Computed values

Compound & Space group & Case & Theory & Transition level ε(+/0) measured from the VBM [eV] & Transition level ε(+/0) measured down from the CBM [eV] \\
\hline
dilithium naphthalenedicarboxylate & P2$_{1}$/c & O-site vacancy (V$_{\mathrm{O}}$), 4e (0.1, 0.67, 0.57) & hybrid DFT (HSE06) & 1.58 & 1.69 \\